Simulation summary

Formula	Symmetry	Case	Method	Remark	Result
YAgGa	C2/m	-	r2SCAN meta-GGA	-	size of the Ga NMR quadrupolar coupling CQ 23.1 MHz; highest NQR transition frequency for Ga 11.7 MHz
ScAlN2	R3m	-	DFT (PBEsol)	-	mean atomic volume 12.3 Å³/atom
MoP	Pnma	-	r2SCAN meta-GGA	-	real part of the dielectric function at 633 nm 2.8; dielectric loss factor ε″ at 633 nm wavelength 23
KNa2ScI6	R3	neutral Na vacancy defect (VNa) (site 1 of 2), 30-atom supercell, referenced to the pure elements	r2SCAN+D3(BJ)	doubtful: it includes the strain energy of another functional's geometry	formation energy E_f 3.83 eV
Si2S3	R-3	-	optB86b-vdW	-	E_exf per unit area 19.1 meV Å⁻²
In7AlAs8	F-43m	Sn on In's site, site 4a at 0 0 0	r2SCAN+rVV10 with HSE06 band edges	further charges may be stable	(0/+1) donor level above the valence band 0.69 eV; (0/+1) donor level below the conduction band 0.00 eV
AmZn3As3	P6_3/mmc	-	r2SCAN meta-GGA	-	nearest-neighbour Zn–As distance 2.39 Å; nearest-neighbour Am–As distance 2.97 Å
YFe3RhAs12	R-3	-	DD-r2SCANH with spin-orbit coupling	-	theoretical bandgap 0.31 eV
C24H18N6O2	P-1	-	r2SCAN+rVV10	-	number of electrons in occupied 2p states per C atom 2.7; occupied C 2p band center relative to the valence band maximum -5.06 eV; number of electrons in occupied 1s states per H atom 0.7; occupied H 1s band center relative to the valence band maximum -6.14 eV; number of electrons in occupied 2p states per O atom 4.7; occupied O 2p band center relative to the valence band maximum -3.23 eV
Ca3Zn2Sb4	C2/m	-	r2SCAN+rVV10	-	unscreened plasma energy of the conduction electrons 2.60 eV; lowest of the three principal unscreened plasma energies 0.85 eV; lowest volume plasmon energy Ep 13.52 eV; solar energy absorption of an opaque layer 55 %; VLT (10 nm film) 38 %; energy width ΔE of the hyperbolic window 0.21 eV
C4H5NO4Se	P-1	-	DFT-LDA	doubtful	average electron effective mass 2.31 m_0
Ba2Cu2In	C2/c	-	r2SCAN meta-GGA	-	electronic density of states at the Fermi level N(EF) 0.65 per eV per atom
GdCu2O4	C2/c	-	r2SCAN meta-GGA	-	shear modulus 66.2 GPa; Young modulus 176 GPa; Poisson's ratio 0.33; density 7.43 g/cc; inverse volume compressibility 167 GPa; universal anisotropy index A^U 1.0
LiCaCl3	R3c	-	MACE-MPA-0 (machine-learned potential)	-	single-crystal elastic constant C44 8.83 GPa; Poisson's ratio (Hill) 0.170; polycrystalline longitudinal sound velocity 3.560 km s⁻¹; aggregate shear-wave velocity VS 2.245 km s⁻¹; elastic-constant Debye temperature TD 254.0 K
NaZnPO4	P2_1/c	Na on the Zn site (NaZn), growth conditions giving the lowest defect formation energy	r2SCAN with HSE06 band edges	further charges may be stable	formation energy ΔEf with the Fermi level at the center of the bandgap 0.55 eV
CuBeGaSe3	Cm	-	r2SCAN meta-GGA	-	K0 72 GPa
MoCdInF6	P312	-	vdW-DF-cx	-	min. optical phonon freq. at Γ (imag. as negative) 43.34 cm⁻¹
Zr3Ir/AlGaN2(10-10) stack	-	-	r2SCAN with HSE06 band edges	this method failed its lab check	electron barrier height 1.30 eV; hole barrier height 2.88 eV
B19 VPt	-	-	r2SCAN meta-GGA	-	ħω_p 3.37 eV; RMS Fermi velocity 3.63 ×10⁵ m/s; resistivity–mean free path product (ρλ) 17.1 ×10⁻¹⁶ Ω m²; lowest plasma frequency ωp 3.07 eV; plasma frequency along the direction where it is highest 3.71 eV; ρλ product along the best axis 16.1 ×10⁻¹⁶ Ω m²
CdSnZn2Te4	I-4	-	HSE06 hybrid DFT	-	theoretical bandgap 0.91 eV
pyrochlore Sc2Si2O7	Fd-3m	interstitial Si	r2SCAN with HSE06 band edges	further charges may be stable	(+2/+4) transition level above the valence band 3.74 eV; (+2/+4) transition level below the conduction band 1.93 eV; (0/+2) transition level above the valence band 4.95 eV; (0/+2) transition level below the conduction band 0.73 eV
PdO2F2	P-1	-	SevenNet-0+D3(BJ) (machine-learned potential)	without LO-TO splitting	highest-frequency Γ mode without LO–TO splitting 1069 cm⁻¹
NaErSe2	R-3m	-	r2SCAN meta-GGA	-	shear modulus 29.5 GPa; Young modulus 72.3 GPa; Poisson's ratio 0.22; density 5.78 g/cc; inverse volume compressibility 42.7 GPa; universal anisotropy index A^U 0.41
LuBiO3	Pnma	at 300 K	r2SCAN meta-GGA	-	phonon frequency below which 50% of the heat is carried for a grain size of 100 nm 74 cm⁻¹; phonon frequency below which 90% of the heat is carried for a grain size of 100 nm 189 cm⁻¹
WS2(0001)/AgGaTe2(103)	-	-	r2SCAN+rVV10	-	work of separation per unit area 0.23 J m⁻²; shortest film–substrate distance 2.69 Å; dipole potential step across the interface -0.26 eV
HfNi4	P4/mmm	-	r2SCAN meta-GGA	-	total DOS at the Fermi energy calculated with SOC 0.45 per eV per atom; SOC-corrected cohesive energy 5.22 eV/atom
Zr2Zn3In3	Pmmm	-	r2SCAN meta-GGA	-	electronic density of states at the Fermi level N(EF) 0.27 per eV per atom
Cs3VTe4	Pnma	-	r2SCAN+rVV10, at 300 K with vibrations	-	equilibrium volume at room temperature (r2SCAN + phonons) 45.23 Å³/atom
amorphous Ge0.13Sb0.33Te0.54	-	-	r2SCAN+rVV10	a learned potential made the glass	density 5.818 g/cc; Young modulus 22.825 GPa; mean coordination 2.783; avg. bond length 2.857 Å; per-atom formation energy 0.024 eV/atom
BAsO3	P2_1/c	-	r2SCAN+rVV10 and r2SCAN	-	electron polaron coupling constant α 2.22; electron polaron stabilization energy 179 meV; electron polaron mass 1.8 m_0; Frohlich coupling strength for holes 3.72; hole-polaron binding energy Eb 302 meV; hole polaron effective mass 7.3 m_0
Ca2MgPd4As3	P-4m2	-	r2SCAN meta-GGA	-	interband imaginary permittivity ε″ at 3 eV 8.3; interband imaginary permittivity ε″ at 5 eV 5.4
MgAg2In	P4/mmm	-	r2SCAN meta-GGA	-	interband imaginary permittivity ε″ at 3 eV 8.5; interband imaginary permittivity ε″ at 5 eV 1.7